DFT results

- AgInSe2 (space group Pm), Pm ordered phase, 67% dissimilar pairs: DFT-HSE06 (remark: doubtful: it includes the strain energy of another functional's geometry) energy relative to the R3m order -81.42 meV/atom